Computed values

DFT (LDA) run on 2H-tungsten diselenide, +3.6% shear strain between [11-20] and [0001] finished: energy relative to the unstrained cell = 1.631 meV/atom, shear stress = 0.719 GPa
DFT (LDA) run on BiSbAlS₄Br (Cm), -2.4% biaxial strain in the (001) plane finished: energy relative to the unstrained cell = 7.930 meV/atom, mean in-plane stress, positive in tension = -2.336 GPa
DFT-PBEsol run on Ca₂Ti₂SnO₈ (C2/m), +3% uniaxial strain along [001] finished: energy relative to the unstrained cell = 6.564 meV/atom, uniaxial stress, positive in tension = 5.560 GPa
MACE-MPA-0 (machine-learned potential) run on Ti4PAsBiSb (P2/m), +3% biaxial strain in the (001) plane, other dimensions held finished: energy relative to the unstrained cell = 18.33 meV/atom, mean in-plane stress, positive in tension = 4.822 GPa
MACE-MPA-0 (machine-learned potential) run on CuScSeTe (R3m), -3% uniaxial strain along [11-20] finished: energy relative to the unstrained cell = 2.614 meV/atom, uniaxial stress, positive in tension = -0.995 GPa
rVV10 run on 2H-MoTe2 (P63/mmc), +2.4% shear strain between [11-20] and [0001] finished: energy relative to the unstrained cell = 0.767 meV/atom, shear stress = 0.374 GPa
PBEsol+D3(BJ) run on In₂Al₂NP₃ (Amm2), -3% biaxial strain in the (001) plane finished: energy relative to the unstrained cell = 12.48 meV/atom, mean in-plane stress, positive in tension = -3.502 GPa
PBEsol+D3(BJ) run on ordered Sn₀.₅Si₀.₁₂₅Ge₀.₃₇₅ (Cm), +1% uniaxial strain along [001] finished: energy relative to the unstrained cell = 0.706 meV/atom, uniaxial stress, positive in tension = 0.759 GPa
PBEsol+D3(BJ) run on Na₃Li₃TePo₂ (Imm2), +1.5% uniaxial strain along [001] finished: energy relative to the unstrained cell = 0.555 meV/atom, uniaxial stress, positive in tension = 0.427 GPa
SevenNet-0 (machine-learned potential) run on Y₃Zn₂Ga (P3̄m1), +0.8% biaxial strain in the (0001) plane finished: energy relative to the unstrained cell = 0.807 meV/atom, mean in-plane stress, positive in tension = 0.683 GPa
SevenNet-0 (machine-learned potential) run on InGa4P3Sb2 (Imm2), +0.8% uniaxial strain along [001] finished: energy relative to the unstrained cell = 0.250 meV/atom, uniaxial stress, positive in tension = 0.393 GPa
Stillinger-Weber (force field) run on Cd₂ZnS₂Te (P3m1), +1.5% uniaxial strain along [1-100], other dimensions held finished: energy relative to the unstrained cell = 2.084 meV/atom, uniaxial stress, positive in tension = 1.690 GPa
SevenNet-l3i5 (machine-learned potential) run on 10H-zinc sulfide, -0.8% biaxial strain in the (0001) plane finished: energy relative to the unstrained cell = 1.137 meV/atom, mean in-plane stress, positive in tension = -1.139 GPa
SG4 run on aluminum phosphide (P4₂/mnm), +1.5% biaxial strain in the (100) plane finished: energy relative to the unstrained cell = 2.604 meV/atom, mean in-plane stress, positive in tension = 1.510 GPa
DFT-r2SCAN run on zincblende mercury telluride, -1% uniaxial strain along [111] finished: energy relative to the unstrained cell = 0.522 meV/atom, uniaxial stress, positive in tension = -0.489 GPa
MACE-MPA-0 (machine-learned potential) run on Ni12AlAgCu2 (P-1), +3% biaxial strain in the (010) plane, other dimensions held finished: energy relative to the unstrained cell = 22.77 meV/atom, mean in-plane stress, positive in tension = 9.764 GPa